Calculated properties

Ge in No. 139; DFT (PBEsol); cell volume (2 atoms): 36.38 Å³
NaMnF₃ in No. 62; OFR2; cell volume: 246.8 Å³; number of atoms in the cell: 20; volume per atom: 12.34 Å³
CsNa₂TaS₄ in No. 121; DFT (PBEsol); cell volume: 460.0 Å³; number of formula units Z: 2; volume per atom: 28.75 Å³
Rb2Sb2OSe3 in P1; MACE-MPA-0 (machine-learned potential); cell volume: 288.8 Å³; number of atoms in the cell: 8
MgPd2 in Pnma; r2SCAN+rVV10; cell volume: 181.2 Å³; number of formula units Z: 4
Ta₂Sn₂S₇Se in No. 156; r2SCAN+rVV10; cell volume: 259.3 Å³; number of formula units Z: 1
ordered Hg₀.₅Zn₀.₅Se in No. 156; DFT (PBE); cell volume: 324.7 Å³; number of atoms in the cell: 12; volume per atom: 27.06 Å³
AlIn₃O₆ in No. 146; DFT (LDA); cell volume (hexagonal axes): 340.4 Å³; number of formula units Z: 3
TaNb₆Pd in No. 139; TM; cell volume (Z = 2): 278.7 Å³
Ti₇NbN₈ in No. 12; DFT (PBEsol); cell volume: 302.4 Å³; number of atoms in the cell: 32
CoNiPd₆Si₄ in No. 189; DFT (r2SCAN); cell volume: 484.9 Å³; number of atoms in the cell: 36; volume per atom: 13.47 Å³
GeSnSTe in R3m; DFT (r2SCAN); cell volume (hexagonal axes, 24 atoms): 643.6 Å³